| compound | symmetry | system | functional | remark | result |
|---|---|---|---|---|---|
| tetragonal LiNa2OCl | P4/mmm | - | MS0 | - | calculated smallest valence-to-conduction band gap at the same k-point 3.884 eV |
| tetragonal CuRh3Mg4 | I4/mmm | - | r²SCAN | metallic, and in good metals electrons carry most of the heat | Pugh ratio (K/G) 1.95; longitudinal sound velocity 5.40 km/s; sound velocity vT (shear mode) 2.98 km/s; average elastic wave velocity vm 3.32 km/s; Debye temperature 404 K; κL,min 1.1 W/(m K) |
| monoclinic Ir2Ni4Sr3 | C2/m | - | r²SCAN | - | ΔHf -0.1 eV per atom |
| orthorhombic RuNi3La4 | Pmm2 | - | r²SCAN | - | second-order elastic constant C11 87.7 GPa; second-order elastic constant C12 55.3 GPa; second-order elastic constant C13 40.2 GPa; second-order elastic constant C22 71.3 GPa; second-order elastic constant C23 59.7 GPa; second-order elastic constant C33 58.3 GPa |
| YSc3Sb4 | Cmmm | - | HSE06 | - | calculated band gap 0.0 eV |
| La2Hf2O5S2 | I4/mmm | electrons | r2SCAN with spin–orbit coupling | - | S (900 K, doping 1e+18 cm⁻³) -586 μV/K; S (900 K, doping 1e+19 cm⁻³) -388 μV/K; S (900 K, doping 1e+20 cm⁻³) -190 μV/K; S (900 K, doping 1e+21 cm⁻³) -39 μV/K |
| C6H4CoN4O2 | P212121 | - | r2SCAN+rVV10 | - | compression modulus 18 GPa |
| orthorhombic AlInZnO4 | Cmcm | p-type carriers | HSE06 with spin–orbit coupling | - | S (300 K, doping 1e+18 cm⁻³) 610 μV/K; S (300 K, doping 1e+19 cm⁻³) 412 μV/K; S (300 K, doping 1e+20 cm⁻³) 223 μV/K; S (300 K, doping 1e+21 cm⁻³) 88 μV/K |
| CoPt12Cu3 | P4/mmm | - | r²SCAN | - | second-order elastic constant C11 327 GPa; second-order elastic constant C12 207 GPa; second-order elastic constant C13 203 GPa; second-order elastic constant C33 325 GPa; second-order elastic constant C44 103 GPa; second-order elastic constant C66 107 GPa |
| monoclinic RuInO4 | P21/c | - | r2SCAN and HSE06 | - | frequency of the strongest IR mode 439 cm^-1; absolute infrared intensity of the most intense band 2260 km/mol; total IR intensity 10958 km/mol; frequency of the highest polar LO mode 779 cm^-1 |
| Mg2Co3Sn | P63/mmc | - | r²SCAN | - | total DOS at the Fermi energy calculated with SOC 0.47 per eV per atom |
| monoclinic NpRb2O2Br4 | C2/m | - | r2SCAN+rVV10 | - | Np spin moment magnitude (with SOC) 0.76 μ_B |
| orthorhombic ordered ScMg0.25Zn0.75Sn | Imm2 | - | r²SCAN | - | ΔHf -0.5 eV per atom |
| VTeI | P21/m | - | r2SCAN with spin–orbit coupling | - | local orbital moment on Te with [1 0 0.23] as the spin quantisation axis 0.010 μ_B |
| tetragonal Pd5HfSi | P4/mmm | - | r²SCAN | - | relative change in cell parameter a (%) for a relative volume change of 1% 0.34; percent expansion of the c axis for 1% volume expansion 0.32 |
| rhombohedral ordered SnS0.4Se0.4Te0.2 | R3m | +2.4% biaxial strain in the (10-10) plane, other dimensions held | PBEsol | - | strain energy 11.32 meV/atom; half-trace of the in-plane stress tensor (compression negative) 2.750 GPa |
| monoclinic Co3Y4C5 | C2/m | - | r²SCAN | - | average Bader charge of Y 1.76 e; average Bader charge of Co -0.31 e; average Bader charge of C -1.22 e |
| trigonal Sn3HfSe8 | P-3m1 | - | r2SCAN+D3(BJ) | - | highest Γ-point phonon frequency of the simulation cell 245.1 cm^-1; mixing energy relative to SnSe2 and HfSe2 in the P-3m1 structure 44.87 meV/atom |
| orthorhombic In2Co | Fddd | at 10 GPa | vdW-DF-cx | - | calculated band gap 0.0 eV |
| wurtzite BeTe | P63mc | Sb on Te's site | r2SCAN+rVV10, against HSE06's band edges | - | acceptor transition level relative to the valence band maximum 0.27 eV; depth of the defect's deepest level from the nearer band edge 0.27 eV; E_peak of the acceptor emission 2.49 eV; classical carrier capture barrier ΔEb 11.27 eV |
| cubic InCuZr6 | Pm-3 | - | HSE12 | - | lowest q = 0 optical phonon frequency ν_opt (minus sign if imaginary) 82.71 cm^-1 |
| trigonal Cu3MgY2 | P-3m1 | - | r²SCAN | - | maximum ρλ over the transport axes 18.1 ×10⁻¹⁶ Ω m² |
| cubic SrHe2TiF6 | Fm-3m | - | r2SCAN+D3(BJ) | - | lowest q = 0 optical phonon frequency ν_opt (minus sign if imaginary) 27.91 cm^-1; mean electronic dielectric constant ε∞ 2.018; direction-averaged n(0) 1.421; optical anisotropy Δn (ne − no) 0.000 |
| Cs2CaH4 | I4/mmm | - | r2SCAN+rVV10 | - | modulus of rigidity 11 GPa; modulus of elasticity 26 GPa |